Calculated properties

Calculations on Ag5Sn3 (Cmcm) with DFT-r2SCAN yield a unit cell volume of 665.3 Å³, a number of atoms in the cell of 32 and a volume per atom of 20.79 Å³. With DFT (LDA), we obtain for GaIn3Se4 (I-42m) a unit cell volume of 396.6 Å³ and a number of formula units Z of 2. With r2SCAN+rVV10, we obtain for Cs4BaI6 (C2/m) a unit cell volume (22 atoms) of 1284 Å³. With DFT-r2SCAN, we obtain for Al2CoRu7Ti6 (C2) a unit cell volume of 446.1 Å³ and a number of formula units Z of 2. With DFT-PBEsol, we obtain for tetragonal S2Si a unit cell volume (Z = 4) of 259.8 Å³ and a volume per atom of 21.65 Å³. Calculations on Li2SiS3 (Cc) with DFT-PBEsol yield a unit cell volume of 459.0 Å³ and a number of atoms in the cell of 24. With SevenNet-0 (machine-learned potential), we obtain for Ba3Mg2O14Si4Sr (Cm) a unit cell volume of 738.5 Å³ and a number of atoms in the cell of 48. Calculations on Al6Mn6Si5 (I4/mmm) with r2SCAN+rVV10 yield a unit cell volume of 408.7 Å³ and a number of atoms in the cell of 34. Calculations on CaLi2O2 (P63/mmc) with r2SCAN+rVV10 yield a unit cell volume of 118.9 Å³ and a number of formula units Z of 2. Calculations on O7TaY3 (Cmcm) with DFT-PBEsol yield a unit cell volume of 570.5 Å³ and a number of atoms in the cell of 44. Calculations on Ba3O5Zr (P4/mmm) with DFT-PBE yield a unit cell volume (9 atoms) of 166.0 Å³. Calculations on ZnLi3 (Pm-3m) with DFT-HSE06 yield a unit cell volume of 67.82 Å³ and a number of formula units Z of 1.